Compound; Symmetry; Theory; Result
Ti₂Ta₃C₃N₂; #71; DFT (r2SCAN); "volume of the unit cell 210.4 Å³; number of formula units Z 2"
GaAlP₂; #31; r²SCANh; "volume of the unit cell 170.9 Å³; number of formula units Z 2"
Ti₃NO₂; #164; hybrid DFT (HSE06); unit-cell volume (Z = 1) 57.16 Å³
Mg₂Ag₉Zn; #123; DFT (r2SCAN); "unit cell volume 205.8 Å³; number of atoms in the cell 12"